First-principles data

Formula & Symmetry & System & Theory & Remark & Defect formation energy at mid-gap [eV] \\
\hline
bismuthinite (Bi$_2$S$_3$) & Pnma, #62 & F$_{\mathrm{S}}$, site 4c at 0.21 0.25 0.31, in the growth that favours it most & r2SCAN+rVV10 with HSE06 band edges & further charges may be stable & 0.00 \\
Ge2SeS & P21/m & N on Se's site, in the growth that favours it most & r2SCAN+rVV10 with HSE06 band edges & - & 1.61 \\
hexagonal AcCl$_3$ & P6$_3$/m, #176 & Ac$_{\mathrm{i}}$, in the growth that favours it most & r2SCAN+rVV10 with HSE06 band edges & - & -3.93 \\
tetragonal Cd$_2$HgMgSe$_4$ & I-42m, #121 & Cd$_{\mathrm{Mg}}$, in the growth that favours it most & r2SCAN+rVV10 with HSE06 band edges & - & -0.02 \\
Cu3Ga3SiSe8 & P-4 & Sn on Ga's site, site 2g at 0 0.5 0.74, in the growth that favours it most & r2SCAN with HSE06 band edges & - & 0.66 \\
orthorhombic SiSr$_2$ & - & Li$_{\mathrm{i}}$, in the growth that favours it most & r2SCAN with HSE06 band edges & - & 0.53 \\
lead uranate (PbUO$_4$) & Pbcm & samarium-on-lead substitution, optimal growth conditions for forming the defect & r2SCAN with HSE06 band edges & further charges may be stable & 0.44 \\
hexagonal HMgN & P6/m, #175 & C$_{\mathrm{N}}$, site 6k at 0.08 0.35 0.5, in equilibrium with the phases into which the crystal would decompose & r2SCAN with HSE06 band edges & - & 2.99 \\
CdZnS2 & Pmc21 & Cd vacancy, in the growth that favours it most & r2SCAN with HSE06 band edges & further charges may be stable & 1.74 \\
Na2Cu2ZrS4 & C2/m & Mg on Cu's site, in the growth that favours it most & r2SCAN with HSE06 band edges & further charges may be stable & 0.84 \\
half-Heusler PtSbY & - & Ge$_{\mathrm{Sb}}$, in the growth that favours it most & r2SCAN with HSE06 band edges & - & 0.09 \\
laurionite-type HIOPb & - & V$_{\mathrm{O}}$, in equilibrium with the phases into which the crystal would decompose & r2SCAN with HSE06 band edges & - & 1.49 \\
triclinic Hf$_7$O$_{16}$Ti & P1, #1 & V$_{\mathrm{Ti}}$, in the growth that favours it most & r2SCAN with HSE06 band edges & - & 3.47 \\
monoclinic CuLaSe$_2$ & P2$_1$/c, #14 & N$_{\mathrm{Se}}$, site 4e at 0.09 0.72 0.5, in the growth that favours it most & r2SCAN with HSE06 band edges & - & 2.81 \\
monoclinic InP$_3$Rb$_6$S$_{14}$ & C2/c, #15 & V$_{\mathrm{In}}$, in the growth that favours it most & r2SCAN+rVV10 with HSE06 band edges & - & 0.52 \\
2H-MoSSe & - & N$_{\mathrm{Se}}$, in the growth that favours it most & r2SCAN+rVV10 with HSE06 band edges & - & 1.05 \\
monoclinic O$_4$PdS & C2/c, #15 & Li$_{\mathrm{i}}$, in the growth that favours it most & r2SCAN with HSE06 band edges & further charges may be stable & 1.22 \\
y-O$_7$Si$_2$Y$_2$ & - & Zr$_{\mathrm{Y}}$, in the growth that favours it most & r2SCAN with HSE06 band edges & further charges may be stable & 0.06 \\
orthorhombic BiO$_3$Y & Pnma, #62 & V$_{\mathrm{Y}}$, in the growth that favours it most & r2SCAN with HSE06 band edges & - & -0.04 \\
Se2S & C2 & Cl on S's site, in the growth that favours it most & r2SCAN+rVV10 with HSE06 band edges & - & 1.33 \\
rhombohedral Sb$_3$ScTe$_6$ & R-3m, #166 & Te$_{\mathrm{i}}$, in the growth that favours it most & r2SCAN+rVV10 with HSE06 band edges & - & 1.81 \\
cubic AsRuV & F-43m, #216 & Ge$_{\mathrm{As}}$, in the growth that favours it most & r2SCAN with HSE06 band edges & - & 0.77 \\
alpha-Mg$_2$O$_7$V$_2$ & - & Mg$_{\mathrm{i}}$, in the growth that favours it most & r2SCAN with HSE06 band edges & further charges may be stable & 0.73 \\
orthorhombic AlCa$_3$P$_3$ & Pnma, #62 & Co$_{\mathrm{Al}}$, in the growth that favours it most & r2SCAN with HSE06 band edges & - & 0.98 \\
monoclinic ScSe$_2$ & C2/m, #12 & P$_{\mathrm{Se}}$, site 4i at 0.46 0 0.79, in the growth that favours it most & r2SCAN with HSE06 band edges & - & 1.95 \\
monoclinic BGa$_7$N$_8$ & Cm, #8 & V$_{\mathrm{B}}$, in the growth that favours it most & r2SCAN with HSE06 band edges & - & 4.02 \\
monoclinic AgInO$_8$W$_2$ & P2/c, #13 & V$_{\mathrm{In}}$, in the growth that favours it most & r2SCAN with HSE06 band edges & - & 1.68 \\
spinel Ge$_3$N$_4$ & - & C$_{\mathrm{N}}$, in equilibrium with the phases into which the crystal would decompose & r2SCAN with HSE06 band edges & - & 2.96 \\
GeAs4Te7 & P-3m1 & As vacancy, site 2d at 1/3 2/3 0.16, in the growth that favours it most & r2SCAN+rVV10 with HSE06 band edges & - & -0.54 \\
cinnabar-type HgTe & - & Hg$_{\mathrm{i}}$, in the growth that favours it most & r2SCAN+rVV10 with HSE06 band edges & further charges may be stable & 0.72 \\
hexagonal CuLa$_3$Se$_7$Si & P6$_3$, #173 & V$_{\mathrm{Si}}$, in the growth that favours it most & r2SCAN+rVV10 with HSE06 band edges & further charges may be stable & 2.19 \\
Sb4Se3S3 & P21/m & S vacancy, site 2e at 0.06 0.25 0.88, in the growth that favours it most & r2SCAN+rVV10 with HSE06 band edges & further charges may be stable & 0.64 \\